[r²SCAN+rVV10] AlAs (110) with a ThIr₅ (101̄0) overlayer: shortest distance across = 2.38 Å, interface dipole = 1.04 eV
[r²SCAN] orthorhombic Er₂Au in Pnma, #62: mean Bader charge (Er) = 1.37 e, mean Bader charge (Au) = -2.74 e
[r²SCAN] zinc sitting on aluminum or gallium sites where the Al₀.₂₅Ga₀.₇₅N layer meets the underlying GaN(0001), 2.85×10¹⁴ cm⁻²: energy relative to the main interface site (in place of Ga, in the interior of GaN) = 0.00 eV, energy relative to the main interface site (in place of Ga, in the fifth atomic layer of GaN) = 0.00 eV, energy relative to the main interface site (in place of Ga, in the third atomic layer of GaN) = 0.00 eV, energy relative to the main interface site (in place of Ga, in the first atomic layer of GaN) = 0.01 eV, energy relative to the main interface site (in place of Al, in the second atomic layer of Al0.25Ga0.75N) = 0.03 eV, energy relative to the main interface site (in place of Ga, in the interior of Al0.25Ga0.75N) = 0.09 eV
[r²SCAN with spin–orbit coupling] monoclinic LiBaBiS₃ in P2₁/m, #11: valence spin splitting = 0.00 meV, valence spin splitting coefficient α = 0.00 eV Å, conduction spin splitting = 0.00 meV, conduction spin splitting coefficient α = 0.00 eV Å
[r²SCAN+U] orthorhombic FeSO₄·2H₂O in Pccn, #56: gap slope with pressure = -6.1 meV/GPa, computed gap slope with log volume = 0.30 eV, computed least direct gap slope with log volume = 0.30 eV, log moment slope with log volume = 0.00, hydrostatic bulk modulus = 48.9 GPa
[r²SCAN+D3(BJ)] monoclinic TaSnPt₂Se₈ in Pm, #6, neutral Ta self-interstitial (Taᵢ), supercell of 24 atoms: largest shift of a host atom = 2.535 Å
[r²SCAN] Na2CuSiS4 in I-4: mean Bader basin volume (Na) = 9.9 Å³, mean Bader basin volume (Cu) = 13.8 Å³, mean Bader basin volume (Si) = 5.8 Å³, mean Bader basin volume (S) = 31.2 Å³
[r²SCAN+rVV10] hexagonal lanthanum chloride in P6₃/m, #176: volume = 26.3 Å³ per atom
[HSE] monoclinic Hf₂SnSe₆ in C2/m, #12, shear strain of +5.4% between the [010] and [100] directions: computed band gap = 0.85 eV
[r²SCAN+U] monoclinic Ti₄CO₅ in C2/m, #12: states at the Fermi level = 0.31 per eV per atom
[classical Monte Carlo in a field (on HSE06's couplings and r²SCAN+U's moments)] rhombohedral NiPtF₆ in R3̄, #148: peak entropy change in 5 T per volume = 101.1 mJ/(cm³ K), peak entropy change in 5 T = 15.8 J/(kg K)
[r²SCAN+rVV10] tetragonal ordered InSb₀.₅P₀.₅(110) in I4̄2d, #122, top layer In, then SbP: outer atoms move out from slab middle (In) = -0.56 Å
[r²SCAN] tetragonal ordered Sr₀.₇₅Ca₀.₂₅Sn₃ in P4/mmm, #123: resistivity times mean free path along worst axis = 24.7 ×10⁻¹⁶ Ω m²
[r²SCAN] orthorhombic CaRu₂C₂ in Fddd, #70: field gradient Vzz (Ca) = 2.04 ×10²¹ V/m², field gradient's asymmetry (Ca) = 0.94, quadrupole coupling size (Ca) = 2.01 MHz, highest NQR line (Ca) = 0.391 MHz, field gradient Vzz (Ru) = 6.00 ×10²¹ V/m², field gradient's asymmetry (Ru) = 0.10
[HSE] BaY3Ru in Pmma, (001) surface, 19.9 Å film: work function = 2.74 eV
[r²SCAN+U] monoclinic lithium cerium tetraphosphate in C2/c, #15: bulk modulus = 56 GPa
[r²SCAN] tetragonal SrIrZn₂Ga in P4/mmm, #123: elastic constant (C11) = 225 GPa, elastic constant (C12) = 5.6 GPa, elastic constant (C13) = 7.0 GPa, elastic constant (C33) = 268 GPa, elastic constant (C44) = 2.1 GPa, elastic constant (C66) = 4.2 GPa
[r²SCAN] orthorhombic Sc₃Cu₃Ga₈ in Immm, #71: mean Bader basin volume (Sc) = 11.9 Å³, mean Bader basin volume (Cu) = 14.2 Å³, mean Bader basin volume (Ga) = 18.1 Å³
[r²SCAN+rVV10] BaSc2Te4 in Cmcm: mean Bader charge (Ba) = 1.39 e, mean Bader charge (Sc) = 1.70 e, mean Bader charge (Te) = -1.20 e
[r²SCAN+U] Sr7CaMnTi7O24 in R3m: mean Bader charge (Sr) = 1.63 e, mean Bader charge (Ca) = 1.65 e, mean Bader charge (Mn) = 2.03 e, mean Bader charge (Ti) = 2.38 e, mean Bader charge (O) = -1.32 e
[r²SCAN] tetragonal ordered Mg₀.₅Hg₀.₅Te in P4̄m2, #115, +1% (001) biaxial strain: energy relative to the unstrained cell = 0.819 meV/atom, mean in-plane stress, positive in tension = 0.374 GPa
[r²SCAN] orthorhombic indium tantalate in Pnc2, #30, T = 600 K: lattice thermal conductivity (a) = 5.8 W/(m K), lattice thermal conductivity (b) = 5.4 W/(m K), lattice thermal conductivity (c) = 4.4 W/(m K)
[r²SCAN] Mg5Au6Ge in Cmmm: absorption of a small sphere in water (400 to 700 nm) = 10 μm²/μm³, absorption of a small sphere in water (700 to 1350 nm) = 2.1 μm²/μm³
[r²SCAN] monoclinic La₂PtGe₂ in C2/m, #12: plasma frequency = 1.89 eV, rms Fermi velocity = 3.08 ×10⁵ m/s, resistivity times mean free path = 47.7 ×10⁻¹⁶ Ω m², lowest plasma frequency = 1.19 eV, highest plasma frequency = 2.28 eV, resistivity times mean free path along best axis = 36.2 ×10⁻¹⁶ Ω m²
[WC] rhombohedral cesium dibromoiodide(112̄0) in R3̄m, #166, 16.1 Å thick: surface ionization energy = 5.86 eV
[GGA-PBEsol] tetragonal YZnSbO in P4/nmm, #129: lowest optical phonon at the zone centre (negative if imaginary) = 59.76 cm⁻¹
[r²SCAN] orthorhombic CaV₂O₄ in Cmcm, #63 (remark: not the ground state; doubtful): computed band gap = 0.00 eV; vs measured: CaV2O4 (calcium ferrite type, Pnma): optical gap = 0.07 eV (polycrystal, onset of interband conductivity, optical conductivity)
[r²SCAN] orthorhombic TiSnSe₃ in Pnma, #62: r2SCAN gap without the coupling = 0.24 eV
[r²SCAN+rVV10] triclinic C₈H₁₀N₁₄O₄ in P1̄, #2: electrons per atom (filled shells, N 2p) = 3.2, band centre from the valence band top (filled shells, N 2p) = -4.79 eV
[r²SCAN] monoclinic NpP₂ClO₈ in C2/m, #12: distance to the next valence band of its spin = 0.02 eV
[GGA-PBEsol] trigonal Hf₃Zr₃Ge₂N in P3̄1m, #162, 2/2 SL: volume = 19.5 Å³ per atom
[r²SCAN] ScRu2B3 in Cmcm: unscreened plasma energy of free electrons = 2.27 eV, least unscreened plasma energy over polarisations = 1.62 eV, lowest plasmon = 23.84 eV, sunlight absorbed by an opaque piece = 48 %, daylight through a 10 nm film = 15 %, width of hyperbolic range = 0.04 eV